r2SCAN meta-GGA predicts that CuVO3 [R3c] has a magnetic moment per atom of 0.00 μB per atom. GGA-PBE predicts that GaAlSb₂ [C222] has a mean density of states in a window of roughly ±0.2 eV centred on EF of 0.368 states/eV per atom and a mean Fermi velocity ⟨vF⟩ of 10.21 10⁵ m/s. GGA-PBE gives LuPtSi₂ [Immm] a density of 10.03 g/cc, a decomposition energy (negative if stable) of -35 meV/atom, a cohesive energy per atom of 5.62 eV/atom and a DOS at the Fermi level of 0.24 per eV per atom. MS2 gives cubic SrF₂ [Fm3̄m] (at p = 3 GPa) a computed band gap Eg of 7.46 eV. r2SCAN+rVV10 predicts that PbSnTe₄ [P3̄m1] has a density of 7.05 g/cc, a decomposition energy (negative if stable) of 52 meV/atom, a cohesive energy per atom of 2.97 eV/atom and a DOS at the Fermi level of 0.46 per eV per atom. r2SCAN meta-GGA gives Ca2MgCd [P4/mmm] a volume of 29.4 Å^3/atom. r2SCAN meta-GGA predicts that IrAgCu₂ [I4̄m2] has a mean density of states in a window of roughly ±0.2 eV centred on EF of 0.597 states/eV per atom, a mean Fermi velocity ⟨vF⟩ of 2.849 10⁵ m/s, an elastic stiffness coefficient c11 of 187.7 GPa, an elastic stiffness coefficient c12 of 204.6 GPa, an elastic stiffness coefficient c13 of 161.2 GPa and an elastic stiffness coefficient c33 of 229.0 GPa. r2SCAN+U gives Ca₂Fe₃O₈ [P1] a density of 4.05 g/cc and a decomposition energy (negative if stable) of 59 meV/atom. HSE06 hybrid DFT predicts that In₂SiBr₆ [Fm3̄m] has a computed direct gap Eg^dir of 2.19 eV. r2SCAN meta-GGA gives EuH₂B₂O₃ [P321] a density of 5.27 g/cc, a decomposition energy (negative if stable) of 52 meV/atom and a cohesive energy per atom of 5.45 eV/atom. HSE06@PBE predicts that SiGe(112̄0) surface [P3m1] (hydrogen-terminated film, 7.9 Å thick) has a surface ionization potential of 4.99 eV. GGA-PBEsol predicts that CaMg2N2 [P-3m1] has a frequency of the lowest Γ-point optical mode (negative values denote imaginary frequencies) of 184.4 cm⁻¹, a lattice thermal conductivity at 300 K, averaged over x, y and z of 13.39 W m⁻¹ K⁻¹, a κL (⊥ c, 300 K) of 14.28 W m⁻¹ K⁻¹, a lattice thermal conductivity parallel to c (300 K) of 11.60 W m⁻¹ K⁻¹ and a directionally averaged lattice thermal conductivity at 300 K without isotope scattering of 13.72 W m⁻¹ K⁻¹.